r2SCAN gives the (100) surface of Ti2Mo2C3 (space group C2/m) (ending in half a plane of C over TiMo) a vertical relaxation of surface carbon (negative towards the centre of the slab) of -0.11 Å.
WC gives the point defect Pb_Ga (site 4 of 5) in orthorhombic In3Ga5P7As (space group Pmm2) (1/10 substitution) (remark: doubtful: it includes the strain energy of another functional's geometry) a substitutional energy of 1.80 eV.
HSEsol gives monoclinic Ba3In2P4 (space group C2/c) an E_form of -0.96 eV per atom.
r2SCAN predicts that post-perovskite MgGeO3 has a maximum distance from Ge to its first-shell neighbors of 1.911 Å.